IrPtAg3Al5 (P4mm); BEEF-vdW; unit-cell volume (10 atoms): 161.3 Å³; volume per atom: 16.13 Å³
BaTaNO₂ (P4mm); SevenNet-l3i5 (machine-learned potential); unit-cell volume (Z = 1): 72.34 Å³
BiFeO3 (R3m); r²SCAN+rVV10; unit-cell volume (hexagonal axes): 189.9 Å³; number of formula units Z: 3; volume per atom: 12.66 Å³
Ga₂Al₃As₂P₃ (Cm); DFT-LDA; unit-cell volume (20 atoms): 419.3 Å³
filled skutterudite CaOs₄Sb₁₂ (Im3̄); PET-OMat-S (machine-learned potential); unit-cell volume (34 atoms): 838.2 Å³
InSnTe₃ (P3̄1m); HSE06+D3(BJ); unit-cell volume: 320.9 Å³; number of atoms in the cell: 10
Ca₄PAsBr₂ (P2/m); r²SCAN+SOC; unit-cell volume: 221.8 Å³; number of atoms in the cell: 8
Nb₄B₂SnAs (P6̄m2); r2SCAN meta-GGA; unit-cell volume (Z = 1): 125.5 Å³